Calculations on Pt$_{7}$Pb in No. 139 with r²SCAN yield a volume of the conventional unit cell of 259.0 Å³ and a number of formula units Z of 2.

Calculations on body-centered orthorhombic BeH$_{2}$ with r²SCAN+rVV10 yield a unit cell volume of 275.4 Å³, a number of formula units Z of 12 and a volume per atom of 7.650 Å³.

Calculations on YSc$_{2}$InN$_{4}$ in No. 160 with GGA-PBEsol yield a unit-cell volume (hexagonal axes) of 295.1 Å³ and a number of formula units Z of 3.

With DFT-LDA, we obtain for Ag$_{3}$CrO$_{4}$Cl in No. 129 a conventional cell volume (Z = 2) of 261.6 Å³.

Calculations on Cd$_{4}$STe$_{3}$ in No. 25 with Stillinger-Weber (force field) yield a conventional cell volume of 251.6 Å³, a number of formula units Z of 1 and a volume per atom of 31.46 Å³.

Calculations on CsAuTlIn$_{3}$ in No. 129 with r²SCAN+rVV10 yield a cell volume V (Z = 2) of 361.9 Å³.

Calculations on Pu in No. 70 with LDA+SOC (remark: doubtful: it relaxed to a cell whose proportions differ from the given one's by over 8%) yield a cell volume V of 133.4 Å³ and a number of atoms in the cell of 8.

With r²SCAN+rVV10, we obtain for Pd5InSe2 in I4/mmm a unit cell volume of 289.8 Å³, a number of formula units Z of 2 and a volume per atom of 18.11 Å³.

Calculations on orthorhombic ZrMo$_{2}$O$_{8}$ with r²SCAN yield a cell volume (Z = 2) of 398.8 Å³.

With GGA-PBE, we obtain for A15 Ta$_{3}$Au a unit-cell volume (8 atoms) of 143.7 Å³.

With HSE, we obtain for WIr in I41/amd a unit cell volume (Z = 4) of 118.5 Å³.

With r²SCAN+rVV10, we obtain for V$_{3}$MoO$_{6}$ in No. 146 a volume of the unit cell (hexagonal axes, Z = 3) of 306.0 Å³.

With GGA-PBEsol, we obtain for K3NaC4N4 in Fmm2 a unit cell volume of 983.5 Å³ and a number of atoms in the cell of 48.

With GGA-PBEsol, we obtain for Rb$_{2}$Te$_{5}$ in No. 12 a cell volume V of 529.9 Å³ and a number of formula units Z of 2.

Calculations on PbGaBO$_{4}$ in No. 62 with GGA-PBEsol yield a unit cell volume of 342.1 Å³, a number of formula units Z of 4 and a volume per atom of 12.22 Å³.

Calculations on 3R-Nb$_{2}$CS$_{2}$ with r²SCAN+rVV10 yield a unit-cell volume (hexagonal axes, Z = 3) of 239.8 Å³ and a volume per atom of 15.99 Å³.

With r²SCAN, we obtain for Sr3MgNb2O9 in P-3c1 a unit cell volume (Z = 2) of 384.0 Å³.

With PET-OMat-S (machine-learned potential), we obtain for Sc$_{3}$TiNiPd$_{3}$ in No. 15 a unit cell volume of 549.2 Å³, a number of formula units Z of 4 and a volume per atom of 17.16 Å³.

Calculations on IrIn in No. 63 with r²SCAN yield a unit-cell volume of 140.9 Å³, a number of atoms in the cell of 8 and a volume per atom of 17.61 Å³.

With r²SCAN, we obtain for AlB2-type MnB$_{2}$ a unit-cell volume (3 atoms) of 23.61 Å³.

Calculations on Ga$_{3}$AlP$_{4}$ in No. 38 with PW91 yield a unit-cell volume of 338.3 Å³, a number of formula units Z of 2 and a volume per atom of 21.14 Å³.

With GGA-PBEsol, we obtain for KRb2Ag3Sb2 in R-3m a conventional cell volume (hexagonal axes, Z = 3) of 766.3 Å³.

With r²SCAN+rVV10, we obtain for CsAuI$_{2}$Br in No. 139 a cell volume V (20 atoms) of 761.2 Å³.

Calculations on KNa$_{2}$Li$_{2}$Bi$_{4}$ in No. 139 with r²SCAN+rVV10 yield a unit-cell volume (18 atoms) of 479.0 Å³ and a volume per atom of 26.61 Å³.

Calculations on CdSnS$_{2}$ in No. 123 with vdW-DF-cx yield a volume of the unit cell of 87.35 Å³ and a number of formula units Z of 1.

With r²SCAN+U, we obtain for K$_{2}$MoF$_{6}$ in No. 12 a unit cell volume (18 atoms) of 339.1 Å³.

With SevenNet-l3i5 (machine-learned potential), we obtain for SnCa$_{2}$ZnHf$_{4}$O$_{12}$ in No. 71 a cell volume V (40 atoms) of 515.9 Å³.

With r²SCAN, we obtain for Au$_{7}$Cu in No. 225 a cell volume of 540.9 Å³, a number of atoms in the cell of 32 and a volume per atom of 16.90 Å³.

Calculations on ScInYGaN4 in P2/m with PET-MAD-S 1.6 (machine-learned potential) yield a cell volume V (Z = 1) of 97.58 Å³.

With r²SCAN, we obtain for LaCe$_{3}$Sm$_{2}$N$_{6}$ in No. 12 a volume of the unit cell of 397.4 Å³ and a number of formula units Z of 2.

Calculations on InN in P42/mnm with GFN1-xTB (tight binding) yield a unit cell volume (8 atoms) of 147.0 Å³ and a volume per atom of 18.38 Å³.

With HSE, we obtain for HfZrO in No. 156 a unit cell volume (Z = 1) of 46.83 Å³ and a volume per atom of 15.61 Å³.